ZnBa2Te2F2 (space group P-4m2)
functional: r2SCAN+rVV10
volume of the conventional unit cell: 184.0 Å³
number of atoms in the cell: 7

Co2NiPt (space group C2/m)
functional: EAM (force field)
unit cell volume (Z = 2): 93.83 Å³
volume per atom: 11.73 Å³

ScYTm2O6 (space group P-1)
functional: DFT-PBE
conventional cell volume (20 atoms): 278.8 Å³

BaSrZrSnO6 (space group F-43m)
functional: DFT-PBEsol
cell volume: 563.2 Å³
number of atoms in the cell: 40

Cs2CuIrBr6 (space group Fm-3m)
functional: MACE-MPA-0 (machine-learned potential)
volume of the unit cell: 1209 Å³
number of formula units Z: 4

Ga3CuP2Se2 (space group P-4m2)
functional: DFT (r2SCAN)
volume of the unit cell (Z = 1): 168.1 Å³

PdPtCoY4 (space group P2/m)
functional: GAM
conventional cell volume: 331.9 Å³
number of atoms in the cell: 14

Ti3SbN (space group Pm-3m)
functional: DFT (r2SCAN)
cell volume V: 74.10 Å³
number of formula units Z: 1

Bi2LiNaO6 (space group Cmmm)
functional: DFT-PBE
unit cell volume: 275.0 Å³
number of atoms in the cell: 20

GaTiN2 (space group P3m1)
functional: DFT (r2SCAN)
unit cell volume (Z = 20): 831.2 Å³

Co12Ge4C (space group P4/mmm)
functional: DFT (r2SCAN)
volume of the conventional unit cell (Z = 1): 189.6 Å³

BiSmO4 (space group I4_1/a)
functional: hybrid DFT (HSE06)
unit cell volume: 331.4 Å³
number of formula units Z: 4

LiSbO2 (space group C2/c)
functional: vdW-DF2
cell volume V: 274.6 Å³
number of formula units Z: 4
volume per atom: 17.16 Å³

zirconium triselenide (space group Cmcm)
functional: DFT (LDA)
conventional cell volume: 367.8 Å³
number of formula units Z: 4
volume per atom: 22.99 Å³

ZnCu2Pt3 (space group P-3m1)
functional: DFT (r2SCAN)
unit cell volume (6 atoms): 81.54 Å³

lithium thioantimonite (space group R3c)
functional: r2SCAN+rVV10
unit-cell volume (hexagonal axes): 820.7 Å³
number of formula units Z: 6
volume per atom: 19.54 Å³

Zr8CN (space group Fm-3m)
functional: DFT (r2SCAN)
conventional cell volume: 775.9 Å³
number of formula units Z: 4

ScOCl (space group P4/nmm)
functional: DFT (r2SCAN)
volume of the unit cell: 100.1 Å³
number of atoms in the cell: 6

TaLa2LiO6 (space group P2_1/c)
functional: TM
cell volume V: 254.2 Å³
number of formula units Z: 2

tin ditelluride (space group R-3m)
functional: rev-vdW-DF2
unit cell volume (hexagonal axes): 569.0 Å³
number of formula units Z: 6

ZnMg2O3 (space group C2/m)
functional: rigid-ion Morse (force field)
unit cell volume (24 atoms): 224.8 Å³

La2Rh3Al (space group R-3m)
functional: DFT (r2SCAN)
volume of the conventional unit cell (hexagonal axes): 345.1 Å³
number of atoms in the cell: 18

ZnNiLa2S6 (space group R-3)
functional: DFT-PBE
unit cell volume (hexagonal axes): 600.8 Å³
number of atoms in the cell: 30

ZnPb3S2Se2 (space group R3m)
functional: DFT (LDA)
volume of the unit cell (hexagonal axes): 561.4 Å³
number of formula units Z: 3
volume per atom: 23.39 Å³